Simulation summary

optB86b-vdW predicts that MoRh (P21/m) has a cell volume (Z = 2) of 57.91 Å³ and a volume per atom of 14.48 Å³.

r²SCAN gives YbRu2 (P63/mmc) a cell volume (12 atoms) of 206.9 Å³.

rev-vdW-DF2 gives PtNO2F6 (Cmmm) a cell volume (20 atoms) of 258.2 Å³.

r²SCAN gives rock salt CaS (Fm-3m) a cell volume (8 atoms) of 185.7 Å³.

GGA-PBEsol gives Pt2GeSi (P21/m) a cell volume of 124.0 Å³ and a number of formula units Z of 2.

r2SCAN+rVV10 gives RuPd3P5 (Pc) a cell volume of 1125 Å³ and a number of formula units Z of 8.

r2SCAN+rVV10 gives K3Pu2ZrSe6 (C2/m) a cell volume (24 atoms) of 685.0 Å³.

r²SCAN gives LaGe (Cmcm) a cell volume of 431.0 Å³ and a number of atoms in the cell of 16.

r²SCAN predicts that Sr2Ti3O8 (Cmm2) has a cell volume of 307.8 Å³ and a number of formula units Z of 2.

rev-vdW-DF2 predicts that MgSnO2 (P4mm) has a cell volume of 71.82 Å³ and a number of atoms in the cell of 4.

OFR2 gives YNiB2 (Amm2) a cell volume (8 atoms) of 107.8 Å³.

HSE gives Ti3V3Ir2 (R32) a cell volume (hexagonal axes) of 342.5 Å³, a number of formula units Z of 3 and a volume per atom of 14.27 Å³.

r2SCAN+rVV10 gives Fr2SeBr4 (I4/mmm) a cell volume of 605.2 Å³ and a number of formula units Z of 2.

r2SCAN+U predicts that Cs3NiO2(O2)2 (P-1) has a cell volume (20 atoms) of 447.6 Å³.

PBE+D3(BJ) predicts that SnSeTe (P3m1) has a cell volume (Z = 1) of 81.25 Å³ and a volume per atom of 27.08 Å³.

r2SCAN+rVV10 gives Na3InU3Se8 (R-3m) a cell volume (hexagonal axes, 45 atoms) of 1225 Å³ and a volume per atom of 27.22 Å³.

GGA-PBEsol predicts that SrSiAs2 (I-42d) has a cell volume of 396.2 Å³, a number of formula units Z of 4 and a volume per atom of 24.76 Å³.

r²SCAN predicts that Li2BiSbO6 (R3) has a cell volume (hexagonal axes, Z = 3) of 357.0 Å³.

GGA-PBE predicts that TbNi4C (P6/mmm) has a cell volume of 146.9 Å³, a number of formula units Z of 2 and a volume per atom of 12.24 Å³.

rev-vdW-DF2 predicts that high quartz (SiO2) has a cell volume (Z = 3) of 124.5 Å³.

r²SCAN predicts that CaSiO3 (P2_1/m) has a cell volume of 124.4 Å³ and a number of atoms in the cell of 10.

RPBE gives diamond cubic Si (Fd-3m) a cell volume of 167.4 Å³, a number of atoms in the cell of 8 and a volume per atom of 20.93 Å³.

rVV10 gives VMoO5 (P4/n) a cell volume (14 atoms) of 186.5 Å³ and a volume per atom of 13.32 Å³.

GGA-PBEsol predicts that ordered HgS0.875Se0.125 (P3m1) has a cell volume (16 atoms) of 415.2 Å³.